First-principles data

Crystal; Space group; Theory; Unit cell volume [Å³]; Number of atoms in the cell
Na2NbVS4; P-6m2, no. 187; SevenNet-l3i5 (machine-learned potential); 139.7; 8